Pd5Zn3 (Cmmm) / r²SCAN / reflectance (450 nm) 55 % / reflectance (550 nm) 60 % / reflectance (633 nm) 64 % / reflectance (650 nm) 63 %